Crystal & Symmetry & Method & Cell volume V (4 atoms) [Å³] \\
\hline
HfTaMo$_{2}$ & P4/mmm, tetragonal & TPSS & 69.22 \\